DFT-r2SCAN predicts that CoPt₄Pd (space group No. 123) has a cell volume (6 atoms) of 87.72 Å³. SG4 gives WSn (space group No. 139) a cell volume (8 atoms) of 161.7 Å³. DFT-r2SCAN gives Al₆Pb₅ (space group No. 167) a cell volume (hexagonal axes) of 1781 Å³, a number of formula units Z of 6 and a volume per atom of 26.99 Å³. DFT-r2SCAN predicts that LaRh₂Si₂ (space group No. 139) has a cell volume (Z = 2) of 176.2 Å³. DFT-PBEsol gives ZnHfO₃ (space group No. 161) a cell volume (hexagonal axes, 30 atoms) of 345.1 Å³. GFN1-xTB (tight binding) gives Al₂Ga₃As₅ (space group No. 44) a cell volume of 461.2 Å³ and a number of formula units Z of 2. r²SCAN+rVV10 predicts that Mn3Sb4(N2H4)2(OH)2S8 (space group P-1) has a cell volume (31 atoms) of 458.5 Å³. DFT-r2SCAN gives CaPtGa₂O₅ (space group No. 62) a cell volume (Z = 4) of 469.4 Å³ and a volume per atom of 13.04 Å³. DFT-r2SCAN predicts that CuBiSe₂ (space group No. 160) has a cell volume (hexagonal axes) of 334.9 Å³ and a number of formula units Z of 3. DFT-r2SCAN predicts that Hf3ZrO8 (space group P-42m) has a cell volume (12 atoms) of 133.8 Å³ and a volume per atom of 11.15 Å³. DFT-r2SCAN gives Sc₅NiRu₄ (space group No. 123) a cell volume (10 atoms) of 161.4 Å³. SevenNet-l3i5+D3(BJ) (machine-learned potential) predicts that CdAs (space group No. 61) has a cell volume of 378.6 Å³ and a number of atoms in the cell of 16. rigid-ion Morse (force field) predicts that Ba₂TiSnO₆ (space group No. 123) has a cell volume (Z = 1) of 134.4 Å³ and a volume per atom of 13.44 Å³. MACE-MPA-0 (machine-learned potential) predicts that BaSrZn2O2S2 (space group Amm2) has a cell volume of 307.2 Å³, a number of atoms in the cell of 16 and a volume per atom of 19.20 Å³. DFT-r2SCAN predicts that In₄PAsSb₂ (space group No. 25) has a cell volume of 247.8 Å³, a number of formula units Z of 1 and a volume per atom of 30.98 Å³. DFT-r2SCAN predicts that Sc2PtZn (space group Fm-3m) has a cell volume of 287.0 Å³ and a number of formula units Z of 4. r²SCAN+rVV10 gives YHCl (space group R-3m) a cell volume (hexagonal axes) of 331.7 Å³, a number of formula units Z of 6 and a volume per atom of 18.43 Å³. DFT-r2SCAN predicts that HfTiC (space group No. 12) has a cell volume of 179.5 Å³ and a number of atoms in the cell of 12. DFT-r2SCAN gives YFeAl (space group No. 166) a cell volume (hexagonal axes, 54 atoms) of 998.5 Å³. vdW-DF2 predicts that Ti₁₀PdPt (space group No. 12) has a cell volume of 419.4 Å³, a number of atoms in the cell of 24 and a volume per atom of 17.48 Å³. DFT-r2SCAN predicts that Sc₂PbS (space group No. 166) has a cell volume (hexagonal axes) of 256.3 Å³ and a number of formula units Z of 3. rev-vdW-DF2 gives InS (space group R-3m) a cell volume (hexagonal axes, 12 atoms) of 321.3 Å³. r²SCAN0 gives cubic CaZrO₃ (space group No. 221) a cell volume of 68.45 Å³ and a number of atoms in the cell of 5. DFT-PBEsol predicts that NaGaGeSe₄ (space group No. 82) has a cell volume of 382.4 Å³ and a number of formula units Z of 2. DFT-HSE06 gives SrSnSO₆ (space group No. 149) a cell volume (9 atoms) of 114.8 Å³. DFT-r2SCAN predicts that AgTiNbO₅ (space group No. 8) has a cell volume (16 atoms) of 194.7 Å³ and a volume per atom of 12.17 Å³. DFT (LDA) gives Heusler ZrRu₂Sn a cell volume (Z = 4) of 257.6 Å³. DFT-PBE gives YCuZn (space group No. 44) a cell volume of 229.1 Å³ and a number of atoms in the cell of 12. optB86b-vdW predicts that SnSe (space group No. 166) has a cell volume (hexagonal axes, 12 atoms) of 344.2 Å³. PET-OMat-S (machine-learned potential) gives B1-MoN (space group Fm-3m) a cell volume (Z = 4) of 81.74 Å³. PBE+U predicts that BaFe₂B₂O₇ (space group No. 63) has a cell volume of 629.8 Å³ and a number of atoms in the cell of 48. DFT-r2SCAN predicts that Hf₄C₃N (space group No. 221) has a cell volume of 98.08 Å³ and a number of atoms in the cell of 8.